| Formula | Symmetry | Case | Functional | Remark | Result |
|---|---|---|---|---|---|
| Mg4InGa5 | P4/mmm | - | DFT (r2SCAN) | - | interband ε2 (0.5 eV) 129; interband ε2 (0.75 eV) 66; interband ε2 (1 eV) 42; interband ε2 (1.25 eV) 27; interband ε2 (1.5 eV) 26; interband ε2 (2 eV) 20 |
| strontium hexafluorosilicate (SrSiF6) | R-3m | - | AFQMC on cohesion (against r²SCAN) | - | correction by AFQMC to the cohesive energy -0.03 eV per atom |
| Sn2SeS | R-3m | - | r²SCAN+rVV10 | - | states at the Fermi level 0.016 per eV per atom |
| MnPt9Sb2 | P4/mmm | - | r²SCAN+SOC | - | magnetic hardness parameter 2.58; bound on the energy product 20 kJ/m³; spin magnetisation 0.32 T |
| In2Se3-tet on WSeS | - | - | r²SCAN+rVV10 with HSE06 band edges | this method failed a lab check: barrier for holes | hole barrier from the lower sheet into the upper -0.422 eV |
| Cu3O2Cl2 | P-1 | - | r²SCAN+rVV10 | - | mean electron mass 2.10 electron masses |
| HgN2Br2 | C2/m | - | r²SCAN+rVV10 | - | electron density of states mass 1.6 m_e; effective density of conduction states at 300 K 5.2e+19 per cm³; distance to the next conduction band 1.83 eV; hole mass 1.6 m_e; hole density of states mass 5.1 m_e; effective density of valence states at 300 K 2.9e+20 per cm³ |
| Y3AuGa3Ge2 | P-62m | - | DFT (r2SCAN) | - | resistivity times mean free path along worst axis 22.6 ×10⁻¹⁶ Ω m² |
| Ni3In | Pm-3m | - | DFT-PBEsol | - | current weighted mean free path at 300 K 16 nm; currents spin polarisation towards the majority 48 % |
| CsTlBeBr4 | P21/m | - | r²SCAN+rVV10 | - | electrons per atom (filled shells, Cs 5p) 6.0; band centre from the valence band top (filled shells, Cs 5p) -6.97 eV; electrons per atom (filled shells, Tl 6s) 1.9; band centre from the valence band top (filled shells, Tl 6s) -3.19 eV; electrons per atom (filled shells, Tl 6p) 0.8; electrons per atom (filled shells, Br 4p) 5.4 |
| Cs2AgHgF6 | I4/mmm | - | DFT (r2SCAN) | - | electron density of states mass 5.1 m_e; effective density of conduction states at 300 K 2.9e+20 per cm³; distance to the next conduction band of its spin 2.12 eV; hole mass 2.0 m_e; hole density of states mass 3.6 m_e; effective density of valence states at 300 K 1.7e+20 per cm³ |
| CrNiPt2 | P4/mmm | - | DFT (r2SCAN) | - | shear modulus 113 GPa; Young's modulus 289 GPa; Poisson ratio 0.28; density 15.2 g/cm³; hydrostatic bulk modulus 219 GPa; universal anisotropy index 0.45 |
| ScPd5Zn4 | P4/mmm | - | DFT (r2SCAN) | - | width of hyperbolic range 0.00 eV; mean interband ε2 from 800 to 2500 nm 31 |
| Zr2GaSb3 | P-4m2 | - | rVV10 | - | density of states within about 0.2 eV of the Fermi level 0.376 states/eV per atom |
| BaCrTeO6 | C2 | - | DFT (r2SCAN) | - | energy above hull 30 meV/atom; cohesive energy 4.81 eV/atom; density 5.16 g/cm³; formation energy with spin-orbit coupling -2.045 eV/atom |
| WMoNi6 | Pmm2 | - | DFT (r2SCAN) | - | elastic constant (C44) 108 GPa; elastic constant (C55) 77.6 GPa; elastic constant (C66) 68.9 GPa |
| HfRu (100)/BaSe3 (001) | - | - | r²SCAN+rVV10 with HSE06 band edges | this method failed a lab check: a barrier's change between two metals on one substrate | electron barrier 0.23 eV; hole barrier 1.62 eV |
| LuCdAsSe | P3m1 | (11-20) surface | r²SCAN+rVV10 | - | surface energy 0.87 J/m² |
| Fe3PdP | Pm-3m | - | DFT (r2SCAN) | - | density 6.793 g/cm³; mean distance to the nearest neighbour 2.279 Å; lattice constant a 4.208 Å; mean distance from the P site to its 6 nearest neighbours 2.104 Å |
| Rh2Ni3 | Immm | biaxially strained by -1% in the (100) plane | DFT (r2SCAN) | - | volume 11.9 Å³ per atom |
| Na3LiSb2Se6 | C2/m | - | DFT (r2SCAN) | - | volume 24.0 Å³ per atom |
| frolovite (calcium metaborate tetrahydrate) | - | - | r²SCAN+rVV10 | - | electrons per atom (filled shells, H 1s) 0.4; band centre from the valence band top (filled shells, H 1s) -6.57 eV; electrons per atom (filled shells, B 2p) 1.1; band centre from the valence band top (filled shells, B 2p) -5.87 eV; electrons per atom (filled shells, O 2p) 5.0; band centre from the valence band top (filled shells, O 2p) -3.49 eV |
| Ti2Ru2C3N | Cmmm | - | DFT (r2SCAN) | - | density 7.139 g/cm³; mean distance to the nearest neighbour 2.027 Å; lattice constant a 6.135 Å; lattice constant b 8.600 Å; lattice constant c 3.068 Å; mean distance from the Ru site to its 6 nearest neighbours 2.172 Å |
| HoZnIn | P6_3/mmc | - | DFT (r2SCAN) | - | reflectance (450 nm) 44 %; reflectance (550 nm) 42 %; reflectance (633 nm) 49 %; reflectance (650 nm) 51 % |